Er2ReB6 (erbium rhenium boride) (space group Pbam) by DFT-r2SCAN → plasma frequency ω_p 2.37 eV, rms band velocity at the Fermi level 3.56 ×10⁵ m/s, product of resistivity and mean free path 34.2 ×10⁻¹⁶ Ω m², minimum plasma frequency 1.31 eV, ω_p,max 3.42 eV, product of bulk resistivity and mean free path (ρ_0λ) along the optimal axis 16.5 ×10⁻¹⁶ Ω m²